Simulation summary

| Compound | Symmetry | System | Theory | Result |
|---|---|---|---|---|
| trigonal Ba<sub>2</sub>ThS<sub>3</sub> | #164 | wavelength: 633, thickness: 200 | DFT (PBEsol) | redness (a*) -8; CIELAB yellow-blue coordinate b* 3; CIE 1976 a,b chroma 9; solar absorption efficiency of a flat surface 60 %; visible light transmission (VLT) at 200 nm film thickness 2 %; width of the hyperbolic energy window 0.14 eV |
| orthorhombic LiSrPo<sub>3</sub> | #63 | wavelength: 633, thickness: 10 | DFT (PBEsol) | redness (a*) 20; CIELAB yellow-blue coordinate b* 24; CIE 1976 a,b chroma 31; solar absorption efficiency of a flat surface 42 %; visible light transmission (VLT) at 10 nm film thickness 76 %; width of the hyperbolic energy window 1.93 eV |
| orthorhombic Li<sub>12</sub>Zn<sub>3</sub>Al<sub>3</sub>Sn<sub>2</sub> | #44 | wavelength: 800, thickness: 10 | DFT (PBEsol) | redness (a*) -6; CIELAB yellow-blue coordinate b* -17; CIE 1976 a,b chroma 18; solar absorption efficiency of a flat surface 37 %; visible light transmission (VLT) at 10 nm film thickness 40 %; width of the hyperbolic energy window 0.00 eV |
| orthorhombic KCu<sub>6</sub>Se<sub>6</sub> | #69 | wavelength: 633, thickness: 10 | r2SCAN meta-GGA | redness (a*) 5; CIELAB yellow-blue coordinate b* -16; CIE 1976 a,b chroma 17; solar absorption efficiency of a flat surface 57 %; visible light transmission (VLT) at 10 nm film thickness 84 %; width of the hyperbolic energy window 1.43 eV |
| orthorhombic Ca<sub>3</sub>SnN | #62 | wavelength: 633, thickness: 10 | r²SCAN+rVV10 | redness (a*) -5; CIELAB yellow-blue coordinate b* -3; CIE 1976 a,b chroma 6; solar absorption efficiency of a flat surface 58 %; visible light transmission (VLT) at 10 nm film thickness 34 %; width of the hyperbolic energy window 1.22 eV |